Compound, Symmetry, System, Theory, Remark, Result
ZnC2O4, "P21/c, No. 14", p-type conduction, r2SCAN + SOC, -, Seebeck coefficient α for a doping density of 1e+18/cm³ at 300 K 703 uV/K; Seebeck coefficient α for a doping density of 1e+19/cm³ at 300 K 505 uV/K; Seebeck coefficient α for a doping density of 1e+20/cm³ at 300 K 308 uV/K; Seebeck coefficient α for a doping density of 1e+21/cm³ at 300 K 120 uV/K
zinc-blende MgSe, F-43m, holes, HSE06 + SOC, -, Seebeck coefficient α for a doping density of 1e+18/cm³ at 300 K 595 uV/K; Seebeck coefficient α for a doping density of 1e+19/cm³ at 300 K 398 uV/K; Seebeck coefficient α for a doping density of 1e+20/cm³ at 300 K 210 uV/K; Seebeck coefficient α for a doping density of 1e+21/cm³ at 300 K 77 uV/K
SeS2, "P1, No. 1", p-type conduction, r2SCAN + SOC, -, Seebeck coefficient α for a doping density of 1e+18/cm³ at 300 K 625 uV/K; Seebeck coefficient α for a doping density of 1e+19/cm³ at 300 K 427 uV/K; Seebeck coefficient α for a doping density of 1e+20/cm³ at 300 K 236 uV/K; Seebeck coefficient α for a doping density of 1e+21/cm³ at 300 K 75 uV/K
Zn2InGaO5, P63/mmc, electrons, r2SCAN + SOC, -, Seebeck coefficient α for a doping density of 1e+18/cm³ at 300 K -300 uV/K; Seebeck coefficient α for a doping density of 1e+19/cm³ at 300 K -124 uV/K
RbZn4P3, "P4/mmm, No. 123", p-type conduction, r2SCAN + SOC, "The undoped crystal's own electrons and holes change the coefficient by 10 μV/K or more up to 10¹⁹ per cm³ at 600 K and up to 10²⁰ at 900 K, and the second set's often at heavier doping and lower temperature too. Those values, of which some even have their sign reversed, hang on the gap, and on giving electrons and holes the same relaxation time. r2SCAN usually makes a gap too narrow. HSE06 gives these bands a gap of 0.96 eV", Seebeck coefficient α for a doping density of 1e+18/cm³ at 300 K 597 uV/K; Seebeck coefficient α for a doping density of 1e+19/cm³ at 300 K 400 uV/K; Seebeck coefficient α for a doping density of 1e+20/cm³ at 300 K 209 uV/K; Seebeck coefficient α for a doping density of 1e+21/cm³ at 300 K 58 uV/K
SrZnBi2, "I4/mmm, No. 139", conduction-band electrons, r2SCAN + SOC, "The undoped crystal's own electrons and holes change the coefficient by 10 μV/K or more up to 10²⁰ per cm³ at 300 K, up to 10²¹ at 600 K and up to 10²¹ at 900 K, and the second set's often at heavier doping and lower temperature too. Those values hang on the overlap, and on giving electrons and holes the same relaxation time. r2SCAN can close a real gap. HSE06 gives these bands no gap", Seebeck coefficient α for a doping density of 1e+18/cm³ at 300 K -33 uV/K; Seebeck coefficient α for a doping density of 1e+19/cm³ at 300 K -35 uV/K; Seebeck coefficient α for a doping density of 1e+20/cm³ at 300 K -56 uV/K; Seebeck coefficient α for a doping density of 1e+21/cm³ at 300 K -57 uV/K
Mg2HgZn2Se5, I-4m2, holes, r2SCAN + SOC, -, Seebeck coefficient α for a doping density of 1e+18/cm³ at 300 K 528 uV/K; Seebeck coefficient α for a doping density of 1e+19/cm³ at 300 K 336 uV/K; Seebeck coefficient α for a doping density of 1e+20/cm³ at 300 K 173 uV/K; Seebeck coefficient α for a doping density of 1e+21/cm³ at 300 K 49 uV/K
Na2AuAs, Cmcm, holes, r2SCAN + SOC, "The undoped crystal's own electrons and holes change the coefficient by 10 μV/K or more up to 10¹⁹ per cm³ at 600 K and up to 10¹⁹ at 900 K, and the second set's often at heavier doping and lower temperature too. Those values, of which some even have their sign reversed, hang on the gap, and on giving electrons and holes the same relaxation time. r2SCAN usually makes a gap too narrow. HSE06 gives these bands a gap of 0.69 eV", Seebeck coefficient α for a doping density of 1e+18/cm³ at 300 K 549 uV/K; Seebeck coefficient α for a doping density of 1e+19/cm³ at 300 K 352 uV/K; Seebeck coefficient α for a doping density of 1e+20/cm³ at 300 K 165 uV/K; Seebeck coefficient α for a doping density of 1e+21/cm³ at 300 K 31 uV/K
Cs2Pt3S4, "Fmmm, No. 69", p-type conduction, r2SCAN + SOC, -, Seebeck coefficient α for a doping density of 1e+18/cm³ at 300 K 616 uV/K; Seebeck coefficient α for a doping density of 1e+19/cm³ at 300 K 420 uV/K; Seebeck coefficient α for a doping density of 1e+20/cm³ at 300 K 239 uV/K; Seebeck coefficient α for a doping density of 1e+21/cm³ at 300 K 87 uV/K
La5GaTe8, "I-4, No. 82", conduction-band electrons, HSE06 + SOC, -, Seebeck coefficient α for a doping density of 1e+18/cm³ at 300 K -399 uV/K; Seebeck coefficient α for a doping density of 1e+19/cm³ at 300 K -211 uV/K; Seebeck coefficient α for a doping density of 1e+20/cm³ at 300 K -85 uV/K; Seebeck coefficient α for a doping density of 1e+21/cm³ at 300 K -59 uV/K
fluorite-type SrCl2, "Fm-3m, No. 225", conduction-band electrons, HSE06 + SOC, -, Seebeck coefficient α for a doping density of 1e+18/cm³ at 300 K -377 uV/K; Seebeck coefficient α for a doping density of 1e+19/cm³ at 300 K -194 uV/K; Seebeck coefficient α for a doping density of 1e+20/cm³ at 300 K -107 uV/K; Seebeck coefficient α for a doping density of 1e+21/cm³ at 300 K -47 uV/K
HfCoP, "Pnma, No. 62", conduction-band electrons, r2SCAN + SOC, "The undoped crystal's own electrons and holes change the coefficient by 10 μV/K or more up to 10²⁰ per cm³ at 300 K, up to 10²¹ at 600 K and up to 10²¹ at 900 K, and the second set's often at heavier doping and lower temperature too. Those values hang on the overlap, and on giving electrons and holes the same relaxation time. r2SCAN can close a real gap. HSE06 gives these bands no gap", Seebeck coefficient α for a doping density of 1e+18/cm³ at 300 K -27 uV/K; Seebeck coefficient α for a doping density of 1e+19/cm³ at 300 K -29 uV/K; Seebeck coefficient α for a doping density of 1e+20/cm³ at 300 K -38 uV/K; Seebeck coefficient α for a doping density of 1e+21/cm³ at 300 K -31 uV/K